We ran DFT-r2SCAN on S8 Sn1 Ta3 (P6_3mc, No. 186) and found that its ħω_p (intraband, unscreened) is 2.20 eV, its smallest principal value of unscreened ħω_p is 0.93 eV, its lowest plasmon frequency is 20.21 eV, its solar absorptance of an opaque sample is 62 %, its light transmittance τv of a 10 nm layer is 47 % and its energy width ΔE of the hyperbolic window is 0.07 eV. When Ra2AsBr (R-3m) is calculated with r2SCAN + SOC, the valence-band spin splitting is 0.00 meV, the valence-band spin-splitting constant is 0.00 eV Å, the conduction band spin-splitting energy is 0.00 meV and the spin-splitting strength α in the conduction band is 0.00 eV Å. When Al1 Mn1 Ni2 (P4/mmm, No. 123) is calculated with DFT-r2SCAN, the lowest zone-center optical phonon frequency (negative if imaginary) is 195.4 cm⁻¹. We ran r2SCAN+U on BiFe6O2(PO4)6 (Pm) and found that its average Bader charge of Bi is 2.14 e, its average Bader charge of Fe is 2.02 e, its average Bader charge of P is 3.89 e and its average Bader charge of O is -1.44 e. We ran DFT-HSE06 on In2 Mg3 Se6 (C2/m, No. 12) and found that its calculated band-gap energy is 1.31 eV. When a missing silicon atom in Ga2 O8 Si2 Sr1 (P2_1/c, No. 14) (Wyckoff site 4e at 0.45, 0.7, 0.06, growth conditions giving the lowest defect formation energy) is calculated with r2SCAN with HSE06 band edges, the defect formation energy of the -4 charge state for EF at the valence band edge is 20.68 eV. When Au1 Cs1 Te2 Zn1 (Cmme, No. 67) is calculated with DFT-r2SCAN (remark: doubtful), the CBM effective mass is 0.31 m_0. We ran DFT-PBEsol on C3 Mg2 N6 Zn1 (C2/m, No. 12) (remark: doubtful: it relaxed to a cell whose proportions differ from the given one's by over 8%) and found that its CBM effective mass is 0.96 m_0.